First-principles data

| crystal | symmetry | case | theory | remark | result | expt. |
|---|---|---|---|---|---|---|
| Ga2V2O7 | C2/c | - | r2SCAN+U | without LO-TO splitting | highest optical phonon frequency at Γ 890 cm^-1 | - |
| La6Mg2CO | Fm-3m, #225 | - | r²SCAN | - | bare conduction-electron plasma energy E_p 3.78 eV; lowest-energy plasmon 5.30 eV; localized surface plasmon resonance quality factor −ε_1/ε_2 at 633 nm 0.32; solar-weighted absorptance of an optically thick sample 44 %; daylight transmittance of a 10 nm film 31 %; mean ε2 over 800–2500 nm (interband only, no Drude term) 19 | - |
| NaInSnCl4 | P21/m, #11 | - | r2SCAN+rVV10 | - | energy above the convex hull 128 meV per atom; atomisation energy per atom 3.11 eV/atom; density 3.10 g/cm³; SOC-corrected formation energy -1.317 eV/atom | - |
| NbSn2 (1 0 0) | I4/mmm, #139 | film thickness 7.3 Å | HSEsol | - | calculated energy gap 0.00 eV | bulk NbSn2 (Fddd): band gap = 0 eV (a metal, no gap) |
| WO2Cl2 | Pmc21 | Nb on W's site | r2SCAN+rVV10 with HSE06 band edges | - | (+1/-1) defect level above the top of the valence band 1.21 eV; (+1/-1) defect level below the bottom of the conduction band 1.98 eV | - |
| CuNb2Sb3 | P-4m2, #115 | - | MN12-L | - | calculated energy gap 0.00 eV | - |
| AgCuAl2Te4 | I-42m, #121 | Co substitutional on Cu (Co_Cu), at the allowed chemical potentials that minimize its formation energy | r2SCAN+rVV10 with HSE06 band edges | further charges may be stable | defect formation energy of the +1 charge state for E_F at the valence band edge 0.12 eV; defect formation energy of the 0 charge state for E_F at the valence band edge 0.65 eV; defect formation energy of the -1 charge state for E_F at the valence band edge 2.61 eV | - |
| a-B2O3-Al2O3 (molar ratio 60:40) | - | - | r2SCAN+rVV10 | a learned potential made the glass | Born effective charge averaged over Al atoms 2.79 e; Born effective charge averaged over B atoms 2.23 e; Born effective charge averaged over O atoms -1.63 e | - |